Calculated properties

[the study of a defect (r²SCAN, against HSE06's band edges)] cubic In3GaO6 in Ia-3, copper interstitial: ΔHf of the defect at EF = E_VBM + Eg/2 in its most favorable growth limit = 1.18 eV, interstitial E_f at EF = Eg/2 (elemental chemical potential) = 1.18 eV
[the study of a defect (r²SCAN+rVV10, against HSE06's band edges)] rhombohedral GeAs2Se4 in R-3m, antimony atom occupying a selenium lattice site: ΔHf of the defect at EF = E_VBM + Eg/2 in its most favorable growth limit = 0.23 eV
[the study of a defect (r²SCAN+rVV10, against HSE06's band edges)] trigonal ZnBe3Te4 in P3m1, hydrogen interstitial: ΔHf of the defect at EF = E_VBM + Eg/2 in its most favorable growth limit = 1.18 eV
[the study of a defect (r²SCAN, against HSE06's band edges, with one trapped carrier's self-interaction removed)] wolframite-type gallium tantalate, aluminum interstitial: ΔHf of the defect at EF = E_VBM + Eg/2 in its most favorable growth limit = -0.89 eV, interstitial E_f at EF = Eg/2 (elemental chemical potential) = -4.01 eV
[the study of a defect (r²SCAN, against HSE06's band edges)] orthorhombic Mg2GeSiN4 in Pmn21, chromium atom occupying a silicon lattice site: ΔHf of the defect at EF = E_VBM + Eg/2 in its most favorable growth limit = 0.61 eV